First-principles data

trigonal Zn₂MgS₂Te in P3m1, No. 156 by GGA-PBEsol => lowest optical phonon at the zone centre (negative if imaginary) 45.02 cm⁻¹
tetragonal ordered PtSe₀.₂₅S₀.₇₅ in P-4m2, No. 115 by r2SCAN shifted to the HSE06 gap => calculated onset above band gap 0.42 eV, onset of direct absorption at 10 per μm 2.43 eV, direct absorption at 589 nm 1.1 per μm, efficiency of an ideal solar cell 0.5 μm thick by direct absorption 21.1 %
Bi4(P2Se6)3 in P-1, As on Se's site, site 2i at 0.39 0.83 0.93 by HSE06 hybrid DFT => transition level above valence band (+1/0) 0.65 eV, transition level below conduction band (+1/0) 1.39 eV, transition level above valence band (0/-1) 0.67 eV, transition level below conduction band (0/-1) 1.37 eV
tetragonal TlCaN in P4/nmm, No. 129 by HSE06 hybrid DFT => calculated band gap 0.00 eV
monoclinic Rh₅Fe in C2/m, No. 12 by r2SCAN meta-GGA => magnetic moment 0.00 μB per atom
RbIn2MoF8 in C2/m by r2SCAN+U => nearest neighbours (Mo–F) 2.04 Å, nearest neighbours (In–F) 2.17 Å, nearest neighbours (Rb–F) 2.63 Å
In4Se3 in Pnnm by GGA-PBE => formation energy -0.43 eV per atom
monoclinic Sn₆Ni₃CoY in Cm, No. 8, (001) biaxial strain, ε = -2% by MACE-MPA-0 (machine-learned potential) => energy relative to the unstrained cell 6.349 meV/atom, mean in-plane stress, positive in tension -2.630 GPa